RhAl3 [P-6m2]
functional: PET-OMAD-S (machine-learned potential)
entropy at 298.15 K: 107.16 J/(mol K)

LiNi₂MnO₄ [No. 65]
functional: a learned potential, quasi-harmonic to first order, at constant pressure, on a structure that the potential relaxed and DFT didn't
heat capacity at constant pressure at 300 K by a learned potential: 160.0 J/(mol K)